formula; symmetry; method; mean ε2 over 800–2500 nm (interband only, no Drude term)
FeAl5; Pmma; r2SCAN meta-GGA; 46
V7Si; I4/mmm, No. 139; r2SCAN meta-GGA; 56
Hf4AuSiC2; P-6m2, No. 187; r2SCAN meta-GGA; 39
ScTi3Ru4; Pmmm, No. 47; r2SCAN meta-GGA; 13
VNiIr6; Fmmm, No. 69; r2SCAN meta-GGA; 95
AgMnS2; P63/mmc, No. 194; r2SCAN meta-GGA; 4.9
Sc2Pd6Pt; Fmmm, No. 69; r2SCAN meta-GGA; 27
Sc6Ge2BiSe3; C2/m; r2SCAN meta-GGA; 9.1
Cr2MnNi9; P4/mmm; r2SCAN meta-GGA; 48
PtCd2Ga; P63/mmc; r2SCAN meta-GGA; 12
CaYNi2P2; P-3m1, No. 164; r2SCAN meta-GGA; 25
YMgIn; P63/mmc, No. 194; r2SCAN meta-GGA; 31